r2SCAN run on Fe1 Mn1 Ni4 Rh2 (I4/mmm) finished: total magnetic moment per formula unit = 11.02 μB
HSE06 run on O4 Y2 (P-3m1) finished: total magnetic moment per formula unit = 0.00 μB